Calculated properties

Calculations on Mg3CdSSeTe2 (Cm) (at 4 GPa) with HSE yield a computed band gap Eg of 2.53 eV.
With DD-RSH-CAM with spin-orbit coupling, we obtain for ordered Cs2Te1.5S1.5 (P1, No. 1) a computed band gap Eg of 2.28 eV.